triclinic CsH3As4O12 in No. 1 was studied in r2SCAN meta-GGA, where its EFG Vzz (Cs) equals -2.83 ×10²¹ V/m², its EFG asymmetry parameter η at the Cs site equals 0.66, its unsigned quadrupole coupling constant (QCC) of Cs equals 0.235 MHz and its highest pure quadrupole resonance frequency of cesium equals 0.048 MHz. Within r2SCAN meta-GGA, Ba2Pd4AuGe3 in P-4m2 is found to have a number of 5p electrons per barium atom in filled states of 6.0, an EF-referenced center of mass of the occupied Ba 5p partial DOS of -13.29 eV, a number of 4d electrons per palladium atom in filled states of 9.4, an EF-referenced center of mass of the occupied Pd 4d partial DOS of -3.14 eV, a number of 5d electrons per gold atom in filled states of 9.8 and an EF-referenced center of mass of the occupied Au 5d partial DOS of -4.30 eV. triclinic C10H5ClO3 in No. 2 was studied in r²SCAN+rVV10, where its bandgap pressure coefficient αP equals -114 meV/GPa, its computed band-gap deformation potential dE_g/d ln V equals 1.59 eV, its computed logarithmic volume derivative of the minimum direct bandgap equals 1.29 eV and its hydrostatic bulk modulus equals 14.0 GPa. Within r2SCAN meta-GGA, hexagonal Al3Pd2Ac in No. 191 is found to have a mean Ac Bader volume of 24.3 Å^3, a mean Pd Bader volume of 24.8 Å^3 and a mean Al Bader volume of 14.2 Å^3. β-Cu2HgI4 in I-42m (-3% uniaxial strain along [001]) was studied in GFN1-xTB (tight binding) (remark: without LO-TO splitting), where its ω_max(Γ) equals 180 cm^-1. Within HSE06 hybrid DFT, trigonal Bi2Cs3I6Cl3 in No. 164 is found to have a computed direct gap Eg^dir of 2.89 eV. When it is measured, the band gap is 2.07 eV. Within MS1, tetragonal TaCs2FrO4 in No. 121 is found to have a computed energy band gap of 3.7 eV. Within r²SCAN+rVV10, Fm-3m YB12(110) on Fm-3m TiN(100) is found to have an ideal work of separation of 1.90 J/m2, a shortest interatomic distance across the interface of 1.53 Å and a ΔΦ (YB12 relative to TiN) of 2.46 eV. rhombohedral MoO3 in No. 161 was studied in r2SCAN meta-GGA, where its F_vib including zero-point energy at 50 K equals 76 meV per atom, its F_vib including zero-point energy at 100 K equals 74 meV per atom, its F_vib including zero-point energy at 200 K equals 66 meV per atom, its F_vib including zero-point energy at 298 K equals 50 meV per atom, its F_vib including zero-point energy at 600 K equals -33 meV per atom and its F_vib including zero-point energy at 1000 K equals -196 meV per atom. Within r2SCAN meta-GGA, tetragonal PdNi2 in No. 139 is found to have an imaginary part of the interband dielectric function at 0.5 eV of 90, an imaginary part of the interband dielectric function at 0.75 eV of 58, an imaginary part of the interband dielectric function at 1 eV of 39, an imaginary part of the interband dielectric function at 1.25 eV of 36, an imaginary part of the interband dielectric function at 1.5 eV of 32 and an imaginary part of the interband dielectric function at 2 eV of 15. RbTlF4 in Pbcm was studied in r2SCAN meta-GGA, where its strongest IR peak position equals 394 cm^-1, its IIR of the strongest band equals 218 km/mol, its total integrated IR intensity equals 1095 km/mol and its highest polar longitudinal optical phonon frequency equals 533 cm^-1. Within r²SCAN with HSE06 band edges, a vacant Nd site in tetragonal Nd4Na5Si4O16F in No. 82 (in the growth that favours it most) (remark: further charges may be stable) is found to have a defect formation energy at mid-gap of 1.87 eV.